DFT results

Task: estimate the DFT (r2SCAN) result for bismuth scandium molybdenum sulfide (Bi<sub>4</sub>Sc<sub>11</sub>MoS<sub>24</sub>) [Pm] (remark: the magnetic order is undecided).
Answer: magnetic moment 3.00 μB/formula unit

Task: estimate the DFT (r2SCAN) result for the Co-Cu-Al compound Co<sub>4</sub>CuAl<sub>5</sub> [P4/mmm].
Answer: magnetic moment 0.00 μB/formula unit

Q: What does HSE06+D3 give for α-tellurium dioxide?
A: The magnetic moment is 0.00 μB/formula unit.

Task: estimate the DFT (r2SCAN) result for Rb2Fe3O2(BO3)2 [C2].
Answer: magnetic moment 4.00 μB/formula unit

Task: estimate the DFT (r2SCAN) result for Mn<sub>3</sub>P<sub>2</sub> (manganese(II) phosphide) [P-4m2].
Answer: magnetic moment 0.00 μB/formula unit

Task: estimate the DFT (r2SCAN) result for silver indium tin selenide (AgInSnSe<sub>4</sub>) [I-4].
Answer: magnetic moment 0.00 μB/formula unit

Q: What does hybrid DFT (HSE06) give for magnesium cadmium selenide (MgCdSe<sub>2</sub>) [P-4m2]?
A: The magnetic moment is 0.00 μB/formula unit.

Task: estimate the hybrid DFT (HSE06) result for hexagonal La2O2S [P-3m1].
Answer: magnetic moment 0.00 μB/formula unit